r²SCAN+rVV10 predicts that Na2Ag2HfTe4 (C2/m) has an occupied Te 5p band center relative to the Fermi level of -3.01 eV. r²SCAN+U gives Ba2Cu2CmNbO8 (P4/mmm) a highest spin moment in any atom-centred sphere of 6.51 Bohr magnetons. r2SCAN gives Ti5VC3 (Cmmm) a bulk elastic modulus of 199 GPa. r2SCAN gives KGd₂AgS₄ (Cmcm, No. 63) a calculated electronic band gap of 1.7 eV. r²SCAN shifted to the HSE06 gap predicts that Rb3Cd2F7 (I4/mmm) has a photon energy hν at the 1 per micron onset of direct absorption of 6.94 eV, a calculated absorption onset energy minus bandgap of 1.33 eV, a photon energy hν at the 10 per micron onset of direct absorption of 7.56 eV, an absorption coefficient at 589 nm from direct transitions of 0.00 per μm and an ideal solar cell efficiency η (thickness L = 0.5 μm, direct absorption) of 0.0 %. r2SCAN gives Sb-121 Mossbauer data on Ag₂Cr₃SbS₈ (R3̄m, No. 166) a chemical isomer shift of antimony with respect to InSb of 0.54 mm/s, a Sb quadrupole coupling constant of 0.28 mm/s, an electric field gradient Vzz at Sb of -0.64 ×10²¹ V/m² and an asymmetry parameter of the electric field gradient at Sb of 0.00. PBEsol gives CaGaAlTe₄ (P4/nbm, No. 125) a frequency of the lowest Γ-point optical mode (negative values denote imaginary frequencies) of 52.32 cm⁻¹. r2SCAN predicts that BaRuIrSi2 (I-4m2) has a resistivity–mean free path product along the worst axis of 29.5 ×10⁻¹⁶ Ω m². r²SCAN+U predicts that a neutral Zn-site vacancy (VZn) in ZnMn₂O₄ (I4₁/amd, No. 141) (Zn-rich growth conditions) has a total magnetic moment change ΔM of 2 Bohr magnetons. r²SCAN+rVV10 gives a H interstitial (Hᵢ) in ZnGa₂GeAs₄ (I4̄, No. 82) an Eb of one added H atom of -1.50 eV, an excess volume of the cell with one added H atom over the pristine cell of 16.7 Å3 and a total magnetic moment of the cell with one extra H atom relative to the pristine cell of 0.00 Bohr magnetons. r²SCAN+rVV10 gives Sr5N2Se2 (C2/m) a square root of the per-axis mean-square displacement (MSD) of Sr at 298 K of 0.109 Å, a square root of the per-axis mean-square displacement (MSD) of N at 298 K of 0.106 Å and a square root of the per-axis mean-square displacement (MSD) of Se at 298 K of 0.105 Å. HSE06 gives LiZnNO₄ (I4̄, No. 82) (remark: without LO-TO splitting) a highest Γ-point phonon frequency of 1030 cm⁻¹. r2SCAN gives Cu₃ScSe₃ (R3̄, No. 148) a shear elastic modulus of 33 GPa and a Young's modulus (Y) of 86 GPa. r2SCAN predicts that La2YSn (P4/mmm) has a La 5d partial density of states at the Fermi level per eV per La atom of 1.08, a La 4f partial density of states at the Fermi level per eV per La atom of 0.14, an Y 4d partial density of states at the Fermi level per eV per Y atom of 1.03, a Sn 5s partial density of states at the Fermi level per eV per Sn atom of 0.015 and a Sn 5p partial density of states at the Fermi level per eV per Sn atom of 0.32. r2SCAN predicts that Ca₄In₃Al (P4/mmm, No. 123) has an optical absorption per unit volume of a small spherical particle in water between 400 and 700 nm of 22 μm²/μm³ and an optical absorption per unit volume of a small spherical particle in water between 700 and 1350 nm of 6.5 μm²/μm³. PBEsol gives Cd₄S₃Te (Pmn2₁, No. 31) an electron effective mass m* of 0.10 mₑ. r²SCAN+rVV10 gives the (201̄) face of Sn₂TeSe₃ (Pm, No. 6) (top layer Se, then Te and, on the other side, top layer Sn, then Se, Se, Sn and Te) an average surface energy of the two slab faces of 0.43 J/m^2 and a mean tensile surface stress τ (in-plane average) of 0.4 N/m. r²SCAN+rVV10 with HSE06 band edges predicts that monoclinic Cu₂GeS₃(010) contacted by body-centered tetragonal In(001) (remark: this method failed a lab check: a barrier's change between two metals on one substrate) has a Schottky barrier Φn of 0.558 eV and a Schottky barrier Φp of 0.672 eV. r2SCAN predicts that Zn₃Al₂S₆ (R3, No. 146) (T = 600 K) has a lattice thermal conductivity along the a axis within a single 100 nm grain of 2.8 W m-1 K-1, a b-axis lattice thermal conductivity of a single 100 nm grain of 2.8 W m-1 K-1 and a lattice thermal conductivity along the c axis within a single 100 nm grain of 2.4 W m-1 K-1. r2SCAN gives CaPd2Sn2 (P4/nmm) a mean net atomic charge of Ca from Bader analysis of 1.46 e, a mean net atomic charge of Pd from Bader analysis of -0.91 e and a mean net atomic charge of Sn from Bader analysis of 0.18 e. CCSD(T) embedded in RPA+ gives migration of the Au interstitial in zinc-blende BN (singly positive) (remark: HSE06's own value at that k-point differs by 0.58 eV from that with the cell's usual sampling, so the defect's levels disperse or its state differs; this method missed its lab check) a migration barrier in all three dimensions of 3.39 eV. r2SCAN gives Rh₄ZnSi₂ (P4/mmm, No. 123) an ε1 at 633 nm of -1.5 and an imaginary part of the dielectric function at 633 nm of 16. r²SCAN+rVV10 shifted to the HSE06 gap predicts that C12H11Br2NO2 (P-1) has a refractive index n (λ → ∞) of 1.91, an electronic part of the relative permittivity (εel) of 3.64, a refractive index n (λ = 589 nm) of 2.04, a birefringence Δn at long wavelengths of 0.668, a birefringence (λ = 589 nm) of 0.917 and a photon energy hν at the 1 per micron onset of direct absorption of 2.97 eV. HSE06 + SOC gives holes in rock-salt LuBi (Fm-3m) a Seebeck coefficient at 600 K and a carrier concentration of 1e+18 cm⁻³ of -14 μV/K, a Seebeck coefficient at 600 K and a carrier concentration of 1e+19 cm⁻³ of -14 μV/K, a Seebeck coefficient at 600 K and a carrier concentration of 1e+20 cm⁻³ of -13 μV/K and a Seebeck coefficient at 600 K and a carrier concentration of 1e+21 cm⁻³ of -1 μV/K.